DFT results

| crystal | symmetry | functional | result |
|---|---|---|---|
| TiPd2In2 | Pmmn, #59 | DFT (r2SCAN) | ρλ along the worst axis 64.2 ×10⁻¹⁶ Ω m² |
| LiPt2CdH | P4/mmm, #123 | DFT (r2SCAN) | ρλ along the worst axis 11.9 ×10⁻¹⁶ Ω m² |
| ordered Hf2.5Zr0.5Zn2 | P4/mmm, #123 | DFT (r2SCAN) | ρλ along the worst axis 88.4 ×10⁻¹⁶ Ω m² |
| SrAu2Al | Pnma, #62 | DFT (r2SCAN) | ρλ along the worst axis 45.8 ×10⁻¹⁶ Ω m² |
| Zr2Rh | Pnma, #62 | DFT (r2SCAN) | ρλ along the worst axis 30.2 ×10⁻¹⁶ Ω m² |
| La2Rh3CuSn4 | P-4m2 | DFT (r2SCAN) | ρλ along the worst axis 32.5 ×10⁻¹⁶ Ω m² |
| CeRh2Sn | Amm2, #38 | DFT (r2SCAN) | ρλ along the worst axis 84.4 ×10⁻¹⁶ Ω m² |
| CeAm2Po3 | Immm | r2SCAN+rVV10 | ρλ along the worst axis 107 ×10⁻¹⁶ Ω m² |
| Sc2Cu3Al5 | Cmc21, #36 | DFT (r2SCAN) | ρλ along the worst axis 62.5 ×10⁻¹⁶ Ω m² |
| Ce2NpN4 | Pbam | DFT (r2SCAN) | ρλ along the worst axis 142 ×10⁻¹⁶ Ω m²; transport spin polarization Pt 100 % |
| Y5SnS5 | C2/m | r2SCAN+rVV10 | ρλ along the worst axis 48.0 ×10⁻¹⁶ Ω m² |
| Sr | R-3m | DFT (r2SCAN) | ρλ along the worst axis 47.8 ×10⁻¹⁶ Ω m²; transport spin polarization Pt 34 % |
| LaPdPt | Cmcm | DFT (r2SCAN) | ρλ along the worst axis 33.7 ×10⁻¹⁶ Ω m² |
| Cr7Se8 | C2/m, #12 | DFT (r2SCAN) | ρλ along the worst axis 52.1 ×10⁻¹⁶ Ω m²; transport spin polarization Pt 100 % |
| Sc4Rh3Au | P4/mmm, #123 | DFT (r2SCAN) | ρλ along the worst axis 16.2 ×10⁻¹⁶ Ω m² |
| ScZrCo2 | P4/mmm | DFT (r2SCAN) | ρλ along the worst axis 14.3 ×10⁻¹⁶ Ω m²; transport spin polarization Pt 56 % |
| Sc3GeN | P4/mbm, #127 | DFT (r2SCAN) | ρλ along the worst axis 19.9 ×10⁻¹⁶ Ω m²; transport spin polarization Pt -6 % |
| NdMgPt | P-62m, #189 | DFT (r2SCAN) | ρλ along the worst axis 20.6 ×10⁻¹⁶ Ω m² |
| VRuAs | Pnma, #62 | DFT (r2SCAN) | ρλ along the worst axis 154 ×10⁻¹⁶ Ω m² |
| VMnRuGa | P4mm, #99 | DFT (r2SCAN) | ρλ along the worst axis 88.3 ×10⁻¹⁶ Ω m²; transport spin polarization Pt 50 % |
| TiTa3Fe4 | P4/mmm, #123 | DFT (r2SCAN) | ρλ along the worst axis 18.1 ×10⁻¹⁶ Ω m²; transport spin polarization Pt 49 % |
| YMg2Sn2 | P4/mmm, #123 | DFT (r2SCAN) | ρλ along the worst axis 24.2 ×10⁻¹⁶ Ω m² |
| HfRhIrGa | I-4m2, #119 | DFT (r2SCAN) | ρλ along the worst axis 98.7 ×10⁻¹⁶ Ω m² |
| MgPd4Ag3 | I4/mmm, #139 | DFT (r2SCAN) | ρλ along the worst axis 16.1 ×10⁻¹⁶ Ω m² |